compound & space group & method & remark & result \\
\hline
NaAlTe$_2$ & I-42d, tetragonal & DFT-HSE06 & - & unit-cell volume 544.8 Å³; number of formula units Z 4 \\
AgCuPdSn & Pm, monoclinic & vdW-DF-cx & - & unit-cell volume (8 atoms) 130.5 Å³ \\
TiMo & Cmmm, orthorhombic & EAM (force field) & doubtful: it relaxed to a cell whose proportions differ from the given one's by over 8% & unit-cell volume 66.07 Å³; number of atoms in the cell 4; volume per atom 16.52 Å³ \\
La$_3$Ga$_4$AmO$_{12}$ & Pm, monoclinic & DFT-r2SCAN & - & unit-cell volume (Z = 1) 235.0 Å³; volume per atom 11.75 Å³ \\
La$_{17}$GdO$_{24}$Cl$_6$ & P1, triclinic & DFT-r2SCAN & - & unit-cell volume 961.0 Å³; number of atoms in the cell 48 \\
Cu & - & DFT (LDA) & - & unit-cell volume 43.52 Å³; number of atoms in the cell 4; volume per atom 10.88 Å³ \\
EuGe2-type SrGe$_2$ & - & DFT-r2SCAN & - & unit-cell volume (3 atoms) 76.07 Å³ \\
TaMoCo$_4$ & F-43m, cubic & SevenNet-l3i5 (machine-learned potential) & - & unit-cell volume (24 atoms) 297.4 Å³ \\
Cd$_2$TaN$_3$ & C2/m, monoclinic & DFT-PBEsol & - & unit-cell volume 297.5 Å³; number of atoms in the cell 24 \\
MgS & P42/mnm & PET-OMAD-S (machine-learned potential) & - & unit-cell volume 187.9 Å³; number of formula units Z 4 \\
Ag4Zn2SiGeSe4Te4 & C2 & MACE-MPA-0 (machine-learned potential) & - & unit-cell volume (32 atoms) 903.6 Å³; volume per atom 28.24 Å³ \\
Y$_3$CuPd$_3$Ga$_4$ & Imm2, orthorhombic & DFT-r2SCAN & - & unit-cell volume (22 atoms) 412.5 Å³; volume per atom 18.75 Å³ \\
Rb$_3$AuSiF$_6$ & P4/mbm, tetragonal & DFT-r2SCAN & - & unit-cell volume (Z = 2) 457.8 Å³; volume per atom 20.81 Å³ \\
Sn$_3$Ge$_5$ & Cm, monoclinic & DFT-PBEsol & - & unit-cell volume (16 atoms) 432.7 Å³ \\
CdNiAlO$_4$ & C2/c, monoclinic & r²SCAN+U & - & unit-cell volume (28 atoms) 299.9 Å³ \\
HfZrVN3 & Imm2 & DFT-PBEsol & - & unit-cell volume 128.6 Å³; number of atoms in the cell 12; volume per atom 10.72 Å³ \\
AlLa$_2$Y & I-4m2, tetragonal & PET-MAD-S 1.6 (machine-learned potential) & - & unit-cell volume 232.2 Å³; number of formula units Z 2 \\
Sc$_8$Se$_5$S & Immm, orthorhombic & DFT-PBEsol & - & unit-cell volume 584.4 Å³; number of formula units Z 2 \\
χ-WCo$_3$ & - & EAM (force field) & - & unit-cell volume 97.14 Å³; number of formula units Z 2 \\
CsAcO$_2$ & P6$_3$/mmc, hexagonal & DFT-r2SCAN & - & unit-cell volume 182.6 Å³; number of atoms in the cell 8 \\
beta-PbO$_2$ & - & SevenNet-0 (machine-learned potential) & - & unit-cell volume (Z = 2) 88.62 Å³ \\
Pb$_3$(B$_3$O$_7$)(NO$_3$) & Pnma, orthorhombic & DFT-PBE & - & unit-cell volume (68 atoms) 991.4 Å³ \\
HfRuCoNi & F-43m, cubic & DFT-PBEsol & - & unit-cell volume 218.9 Å³; number of atoms in the cell 16 \\
Ni5Zn & Pmmn & DFT-r2SCAN & - & unit-cell volume (12 atoms) 130.3 Å³ \\
GeSe2 & Pa-3 & DFT-r2SCAN & - & unit-cell volume (12 atoms) 261.0 Å³; volume per atom 21.75 Å³ \\
UTa$_3$ & Fm-3m, cubic & r²SCAN+rVV10 & - & unit-cell volume (16 atoms) 299.2 Å³; volume per atom 18.70 Å³ \\
YScCu$_4$ & C2/m, monoclinic & DFT-PBEsol & - & unit-cell volume (Z = 2) 189.9 Å³ \\
Mg24HgZn7O32 & P4/mmm & DFT-r2SCAN & - & unit-cell volume (64 atoms) 613.8 Å³; volume per atom 9.590 Å³ \\
Ni$_2$Te & P-3m1, trigonal & r²SCAN+rVV10 & - & unit-cell volume 101.8 Å³; number of atoms in the cell 6 \\
CaNi$_2$Sb$_2$ & C2/m, monoclinic & DFT-r2SCAN & - & unit-cell volume 202.0 Å³; number of formula units Z 2 \\
Bi2O2Se & I4/mmm & DFT-PBE & - & unit-cell volume 190.6 Å³; number of formula units Z 2 \\
CdZn$_2$Te$_3$ & Imm2, orthorhombic & r²SCAN+D4 & - & unit-cell volume 363.0 Å³; number of formula units Z 2 \\